Computed values

Sm(NH2SO3)3·H2O (space group P-1)
functional: r2SCAN+rVV10
unit cell volume (50 atoms): 518.5 Å³

ordered ReS0.5Te1.5 (space group P3m1)
functional: rVV10
conventional cell volume (6 atoms): 146.5 Å³
volume per atom: 24.41 Å³

AlTe (space group Fm-3m)
functional: r²SCAN
unit cell volume (Z = 4): 199.0 Å³

SnIr4La2Ge3 (space group P-4m2)
functional: r²SCAN
volume of the unit cell: 194.1 Å³
number of formula units Z: 1

ZnSi3As2 (space group P-3m1)
functional: r2SCAN+rVV10
cell volume (12 atoms): 252.8 Å³
volume per atom: 21.07 Å³

SiOs (space group Pm-3m)
functional: r²SCAN
volume of the conventional unit cell: 25.30 Å³
number of formula units Z: 1
volume per atom: 12.65 Å³

FeB-type ZrGe
functional: r²SCAN
volume of the conventional unit cell: 150.4 Å³
number of formula units Z: 4

rutile SnO2 (space group P42/mnm)
functional: CHGNet 0.3.0 (machine-learned potential)
conventional cell volume (6 atoms): 75.57 Å³

Y3Ru4Sb (space group R-3m)
functional: BEEF-vdW
unit-cell volume (hexagonal axes, Z = 3): 456.0 Å³

CoFe9Mn3 (space group P1)
functional: r²SCAN
volume of the unit cell: 156.5 Å³
number of formula units Z: 1
volume per atom: 12.04 Å³

ordered Ga0.5Al0.5ScO3 (space group R3)
functional: SevenNet-0 (machine-learned potential)
unit cell volume (hexagonal axes): 316.2 Å³
number of atoms in the cell: 30

Al2SrSe4 (space group Cccm)
functional: vdW-DF-cx
cell volume (Z = 4): 748.2 Å³

Fe2Co3Sn (space group P-3m1)
functional: SevenNet-l3i5 (machine-learned potential)
unit cell volume (6 atoms): 76.57 Å³
volume per atom: 12.76 Å³

MgLuIn3Ga3 (space group P-4m2)
functional: PET-OMat-S (machine-learned potential)
volume of the conventional unit cell: 175.4 Å³
number of formula units Z: 1

VSrBaO4 (space group Cmcm)
functional: PBEsol
volume of the conventional unit cell (Z = 4): 382.6 Å³

Rh9FeMn2 (space group P4/mmm)
functional: r²SCAN
unit cell volume: 163.6 Å³
number of formula units Z: 1
volume per atom: 13.63 Å³

Al5AsSbP3 (space group Pm)
functional: PBEsol
cell volume V: 450.6 Å³
number of formula units Z: 2

Ga2Ir2Mg (space group P4/mbm)
functional: rMS-RPBEl
unit cell volume (10 atoms): 151.1 Å³

MgInBr3 (space group R3m)
functional: r2SCAN+rVV10
unit cell volume (hexagonal axes): 438.8 Å³
number of atoms in the cell: 15
volume per atom: 29.25 Å³

MnTi3 (space group Fm-3m)
functional: r²SCAN
cell volume: 264.2 Å³
number of formula units Z: 4
volume per atom: 16.51 Å³

Al4CoNiIr2 (space group Cmmm)
functional: SevenNet-0 (machine-learned potential)
unit cell volume (16 atoms): 204.9 Å³

Co2Th (space group R-3m)
functional: r²SCAN
conventional cell volume (hexagonal axes): 584.3 Å³
number of formula units Z: 12

ZnK2Cs2P2 (space group R-3m)
functional: PBEsol
cell volume (hexagonal axes, 21 atoms): 780.4 Å³

Ba2Ni2Si3Ge (space group Pm)
functional: HSE06
cell volume V: 165.2 Å³
number of atoms in the cell: 8

GaZn2Sc (space group Pnma)
functional: r²SCAN
conventional cell volume (Z = 4): 261.9 Å³

Y2NiRu (space group Amm2)
functional: r²SCAN
unit cell volume: 167.6 Å³
number of atoms in the cell: 8

In6GaAs7 (space group R3)
functional: GAM
cell volume V (hexagonal axes, 42 atoms): 1261 Å³

Cu6NiSc2 (space group C2/m)
functional: r²SCAN
unit-cell volume (18 atoms): 240.9 Å³

Ga4Al2Se3S3 (space group Cm)
functional: LDA
cell volume: 537.2 Å³
number of atoms in the cell: 24
volume per atom: 22.38 Å³

SnSSe (space group P63mc)
functional: r2SCAN+D3(BJ)
unit cell volume: 147.3 Å³
number of atoms in the cell: 6

CdMg3SeTe3 (space group Amm2)
functional: PET-OMAD-S+D3(BJ) (machine-learned potential)
conventional cell volume: 489.5 Å³
number of formula units Z: 2

InSe (space group P-1)
functional: rev-vdW-DF2
unit cell volume (Z = 2): 106.7 Å³